DFT results

PdCuIn₂ in Fm3̄m by DFT-r2SCAN => average volume per atom 17.1 Å3/atom